First-principles data

Within r²SCAN+rVV10, LaBaH₂OF (P4/nmm, no. 129) is found to have a V/N of 17.8 Å³ per atom.
RhFr₂F₅ (P4/mmm, no. 123) was studied in r²SCAN+D3(BJ), where its V/N equals 22.8 Å³ per atom.
Within DFT (r2SCAN), CoTmSi₂ (Cmcm, no. 63) is found to have a V/N of 15.6 Å³ per atom.
ScLi₂O₆I (R3̄, no. 148) (8 GPa) was studied in DFT-PBEsol, where its V/N equals 10.0 Å³ per atom.